Calculated properties

Ta2Nb5 (space group C2/m) was studied in DFT-r2SCAN, where its unit cell volume (14 atoms) equals 252.1 Å³.
KLaF4 (space group R-3m) was studied in DFT-r2SCAN, where its volume of the unit cell (hexagonal axes, 18 atoms) equals 321.1 Å³.
HfW2O8 (space group C2/c) was studied in DFT-r2SCAN, where its volume of the unit cell equals 562.3 Å³, its number of formula units Z equals 4 and its volume per atom equals 12.78 Å³.
La3Al (space group I4/mmm) was studied in DFT-PBEsol, where its unit cell volume equals 229.8 Å³ and its number of formula units Z equals 2.
Sc3GeS2 (space group Immm) was studied in DFT-r2SCAN, where its cell volume (Z = 2) equals 226.2 Å³.
MnNbOF5·4H2O (space group P21) was studied in r2SCAN+U+rVV10, where its volume of the conventional unit cell (Z = 2) equals 396.8 Å³.
Within AM05, PdAl2 (space group P-62m) is found to have a volume of the unit cell (Z = 3) of 133.9 Å³.
Mn2NiCo (space group Pmm2) was studied in MEAM (force field), where its volume of the conventional unit cell (Z = 1) equals 46.43 Å³ and its volume per atom equals 11.61 Å³.
CaSnN2 (space group I-42d) was studied in DFT (LDA), where its volume of the unit cell (16 atoms) equals 243.0 Å³.
Within optB88-vdW, TaWMoN3 (space group R3) is found to have a unit cell volume (hexagonal axes) of 189.3 Å³ and a number of formula units Z of 3.
Ba3SrNb2O9 (space group P-3m1) was studied in DFT-r2SCAN, where its volume of the unit cell equals 235.1 Å³, its number of formula units Z equals 1 and its volume per atom equals 15.67 Å³.
Ag2BeSiO4 (space group Pca2_1) was studied in DFT-r2SCAN, where its conventional cell volume equals 710.4 Å³, its number of formula units Z equals 8 and its volume per atom equals 11.10 Å³.
Within MACE-MPA-0 (machine-learned potential), NbVN2 (space group P-6m2) is found to have a unit cell volume of 39.05 Å³, a number of atoms in the cell of 4 and a volume per atom of 9.762 Å³.
Within DFT-r2SCAN, TaGe2 (space group I4/mmm) is found to have a cell volume V of 96.54 Å³ and a number of atoms in the cell of 6.
Within DFT-HSE06, NaLi2SeCl (space group I4mm) is found to have a unit cell volume of 233.5 Å³ and a number of formula units Z of 2.
antifluorite K2S was studied in r2SCAN+rVV10, where its unit cell volume (12 atoms) equals 398.4 Å³.
Within rVV10, PdCuBr6 (space group C2/m) is found to have a conventional cell volume of 439.5 Å³ and a number of formula units Z of 2.
CdZn4O5 (space group R3m) was studied in DFT-PBE, where its unit-cell volume (hexagonal axes) equals 396.9 Å³, its number of formula units Z equals 3 and its volume per atom equals 13.23 Å³.
Within DFT-r2SCAN, Hf4Ta4MnFe7 (space group P-43m) is found to have a conventional cell volume of 236.2 Å³ and a number of formula units Z of 1.
MgY2SiO6 (space group I4/m) was studied in DFT-PBEsol, where its cell volume V equals 202.1 Å³, its number of atoms in the cell equals 20 and its volume per atom equals 10.11 Å³.
Within r2SCAN+rVV10, cubic perovskite KPaO3 is found to have a unit-cell volume of 82.05 Å³ and a number of atoms in the cell of 5.
HfSTe (space group P3m1) was studied in PBE+D3(BJ), where its unit cell volume (3 atoms) equals 75.39 Å³.
CoAu5 (space group Cmmm) was studied in DFT-HSE06 (remark: not the ground state), where its conventional cell volume equals 202.7 Å³ and its number of atoms in the cell equals 12.
K3NaFeCl6 (space group C2/m) was studied in r2SCAN+U+rVV10, where its unit-cell volume equals 618.4 Å³ and its number of formula units Z equals 2.
ZrTi2S4Se2 (space group P3m1) was studied in PBE+D3(BJ), where its conventional cell volume (Z = 1) equals 180.3 Å³ and its volume per atom equals 20.03 Å³.
Within r2SCAN+rVV10, LaIn5I8 (space group I-4) is found to have a cell volume V (Z = 2) of 1069 Å³ and a volume per atom of 38.17 Å³.
MgCdF4 (space group P4/mmm) was studied in CHGNet 0.3.0 (machine-learned potential), where its cell volume V equals 73.39 Å³ and its number of formula units Z equals 1.
Within r2SCAN+rVV10, Al3CO2 (space group P1) is found to have a conventional cell volume (Z = 12) of 744.5 Å³ and a volume per atom of 10.34 Å³.
Ba4Au3Ge20 (space group Pm-3n) was studied in BLYP, where its unit cell volume equals 1422 Å³ and its number of formula units Z equals 2.
Within DFT-r2SCAN, AgSbSe3 (space group Cmcm) is found to have a conventional cell volume of 504.3 Å³, a number of formula units Z of 4 and a volume per atom of 25.22 Å³.
Ir6Al2B (space group Fm-3m) was studied in DFT-r2SCAN, where its unit-cell volume (36 atoms) equals 487.2 Å³.
LaCuGa (space group P-6m2) was studied in DFT-r2SCAN, where its conventional cell volume (Z = 2) equals 132.5 Å³.